crystal  space group  method  remark  result
Nd2Pd3Sb4  P4mm  r2SCAN+rVV10  4f moments left out  total magnetic moment per formula unit 0.00 μB
Sr$_{4}$GeTe$_{2}$  Cc  r2SCAN+rVV10  -  magnetic moment per formula unit 0.00 μB
GaNbSi  Fdd2  r²SCAN  -  total spin moment 0.00 μB/formula unit
GaCr$_{3}$Cu$_{2}$O$_{8}$  R-3m  PBE+U  another spin order may be lower  magnetic moment 7.0 μB per formula unit